Computed values

| Formula | Symmetry | System | Method | Remark | Result |
|---|---|---|---|---|---|
| ZnGaSn2 | R3m | - | r²SCAN | - | D(E_F) 0.30 per eV per atom |
| Ta2RhIrGe2 | Pm | - | r²SCAN | - | E_hull 0.0 meV/atom; cohesive energy 6.70 eV/atom; calculated density 12.59 g/cc; formation energy with SOC -0.661 eV/atom |
| NbW2CN2 | Cm | - | LDA | - | volume per atom 10.2 Å³/atom |
| Pt(111)/Al2SiO5(001) interface | - | - | r²SCAN+rVV10 | this method failed a lab check: a work of adhesion's change between two substrates | work of separation W_sep 0.98 J/m²; work of adhesion (capped at twice the metal surface energy) 0.98 J/m²; equilibrium contact angle 122 degrees |
| Co2Pd2GaAs | Amm2 | - | r²SCAN | - | site magnetic moment (max.) 1.69 Bohr magnetons; μ_0M_s 0.00 T; spin polarization ratio at the Fermi energy (absolute value) 0.00 %; FM stabilisation energy against the most favourable competing order -38 meV per magnetic atom |
| (101)-oriented scheelite-type LiBiF4 surface | - | outermost layer F, subsurface Li | r²SCAN | - | energy of the lowest unoccupied surface state below the CBM 0.44 eV; directionally averaged tensile surface stress -0.2 N/m |
| Zr4SnN2S | P-6m2 | - | r²SCAN | - | shear modulus of elasticity 81.3 GPa; elastic modulus 209 GPa; Poisson's ratio 0.28; calculated density 6.97 g/cc; bulk modulus 160 GPa; A_U 0.25 |
| NpMn2Ge2 | I4/mmm | - | r²SCAN | - | principal component of the electric field gradient at the manganese site -1.53 ×10²¹ V/m²; η of the EFG at Mn 0.36; absolute value of eQV_zz/h at the manganese nucleus 12.2 MHz; max. NQR freq. (Mn) 3.59 MHz; principal component of the electric field gradient at the germanium site 7.89 ×10²¹ V/m²; η of the EFG at Ge 0.11 |
| ScTaO4 | Pnc2 | Ti substituting for Ta, at the allowed chemical potentials that minimize its formation energy | r²SCAN with HSE06 band edges | - | energy of formation for net charge +1 with the electron chemical potential at the VBM 0.95 eV; energy of formation for net charge 0 with the electron chemical potential at the VBM 1.69 eV; energy of formation for net charge -1 with the electron chemical potential at the VBM 2.77 eV; energy of formation for net charge -2 with the electron chemical potential at the VBM 7.46 eV |
| BaCu2Si | Pmmn | - | HSE | - | electronic DOS in a window of about ±0.2 eV centered on the Fermi energy 0.268 states/eV per atom |
| Mn5Pt4Au | P4/mmm | FM | GGA-PBEsol | - | electronic DOS in a window of about ±0.4 eV centered on the Fermi energy 0.624 states/eV per atom; spin polarization P close to the Fermi level -19.15 %; largest local spin magnetic moment μ_spin 3.875 Bohr magnetons |
| Y6GeC2Se3 | C2/m | - | r²SCAN | - | elastic tensor component C11 177 GPa; elastic tensor component C12 33.9 GPa; elastic tensor component C13 48.1 GPa; elastic tensor component C22 162 GPa; elastic tensor component C23 67.8 GPa; elastic tensor component C33 158 GPa |